First-principles data

Ag(111)/Sc2Si2O7(111) stack by r2SCAN+rVV10 (remark: this method failed a lab check: a work of adhesion's change between two substrates) → interface separation energy 0.600 J/m^2, min(W_sep, 2γ_metal) 0.596 J/m^2, contact angle (CA) 121 deg
BaB2Se6(001) on Cu3TaTe4(100) by r2SCAN+rVV10 → work of separation per unit area 0.435 J/m^2, closest atomic contact across the interface 2.31 Å, interface dipole potential step ΔV 0.00529 eV
I41/amd Sn(110) on I4/mcm Hf2Ge(211), fit 3 by r2SCAN+rVV10 → work of separation per unit area 2.30 J/m^2, closest atomic contact across the interface 2.78 Å, work function of Sn minus that of Hf2Ge 0.292 eV
Sr3V2O8(01-12) on MgS(100) by r2SCAN+rVV10 → work of separation per unit area 0.84 J/m^2, closest atomic contact across the interface 2.06 Å, interface dipole potential step ΔV -1.51 eV
SnO2(100) on TiO2(101) [I4_1/amd] by r2SCAN+rVV10 → work of separation per unit area 0.941 J/m^2, closest atomic contact across the interface 1.74 Å, interface dipole potential step ΔV 1.06 eV
WSe2(0001) on MgBr2(0001) by r2SCAN+rVV10 → work of separation per unit area 0.22 J/m^2, closest atomic contact across the interface 3.65 Å, interface dipole potential step ΔV 0.09 eV
Cu(001) on In2O3(0001) (corundum structure) by r2SCAN+rVV10 (remark: this method failed a lab check: a work of adhesion's change between two substrates) → interface separation energy 1.46 J/m^2, min(W_sep, 2γ_metal) 1.46 J/m^2, contact angle (CA) 106 deg
Nb2B3(010) on KO(010) by r2SCAN+rVV10 (remark: this method failed a lab check: work of separation) → work of separation per unit area 2.91 J/m^2
MoP(10-10) on NbB(010) by r2SCAN+rVV10 → work of separation per unit area 5.53 J/m^2, closest atomic contact across the interface 2.50 Å, work function of MoP minus that of NbB 1.37 eV
cubic LaAlO3(100) on SrTe(100) by r2SCAN+rVV10 → work of separation per unit area 0.75 J/m^2, closest atomic contact across the interface 2.26 Å, interface dipole potential step ΔV -0.59 eV
P-4m2 AlGaAs2(001) [zincblende (100)] on I-42m Ag2ZnSnS4(001) by r2SCAN+rVV10 → work of separation per unit area 1.13 J/m^2, closest atomic contact across the interface 2.45 Å, interface dipole potential step ΔV 0.472 eV
Nb(110) on ZrO2(210) (polar orthorhombic hafnia structure) by r2SCAN+rVV10 (remark: this method failed a lab check: a work of adhesion's change between two substrates) → interface separation energy 1.73 J/m^2, min(W_sep, 2γ_metal) 1.73 J/m^2, contact angle (CA) 107 deg